Computed values

Pd3Ni2GeSi4 (Amm2, #38) by r2SCAN meta-GGA → calculated band gap 0.0 eV
Cs2ReI5Br (I4mm, #107) by HSE06 hybrid DFT → calculated band gap 2.1 eV